Calculated properties

According to r2SCAN, NaSrNbVO6 (space group Fdd2) has a volume of the conventional unit cell of 1899 Å³, a number of atoms in the cell of 160 and a volume per atom of 11.87 Å³.

At the r2SCAN level, trigonal Ca2Au6Sn (space group P-3m1, no. 164) shows a volume of the conventional unit cell (9 atoms) of 194.6 Å³ and a volume per atom of 21.62 Å³.

At the LDA level, Ag2AlGaSSe3 (space group P1) shows a volume of the conventional unit cell of 180.3 Å³ and a number of formula units Z of 1.

According to vdW-DF-cx, cubic ordered Zr0.75Ti0.25N (space group Pm-3m, no. 221) has a volume of the conventional unit cell (8 atoms) of 90.84 Å³.